Compound & Symmetry & System & Theory & Remark & Result \\
\hline
fergusonite SmNbO4 & - & T/K = 300 & r²SCAN & - & 50% quantile of the κ_L-weighted phonon frequency distribution 69 cm^-1; 90% quantile of the κ_L-weighted phonon frequency distribution 301 cm^-1 \\
cubic ZrW2O8 & P213 & valence-band holes & HSE06 + spin-orbit coupling & The holes are so heavy that they may hop rather than move in bands, which the calculation assumes & absolute Seebeck coefficient S(T = 600 K) at doping level N = 1e+18 cm⁻³ 798 uV/K; absolute Seebeck coefficient S(T = 600 K) at doping level N = 1e+19 cm⁻³ 600 uV/K; absolute Seebeck coefficient S(T = 600 K) at doping level N = 1e+20 cm⁻³ 401 uV/K; absolute Seebeck coefficient S(T = 600 K) at doping level N = 1e+21 cm⁻³ 200 uV/K \\
monoclinic C4H2Cl2N4O2 & C2/c & - & r2SCAN+rVV10 & - & energy spacing of the two uppermost valence bands 0.00 eV \\
tetragonal ordered Mg0.5Hg0.5SiP2 & I-4 & point defect V(Si), crystallographic site 2d, (x, y, z) = (0, 0.5, 0.75) & r2SCAN with HSE06 band edges & further charges may be stable & free-to-bound emission linewidth at room temperature (electron capture in charge state +2) 0.36 eV \\